Calculated properties

At the DFT-r2SCAN level, CaAg (Pnma) shows a bulk modulus of 39 GPa.
At the DFT-PBEsol level, nickel diphosphide (Pa-3) (with the lattice vectors of PtP2) shows a bulk modulus of 68 GPa.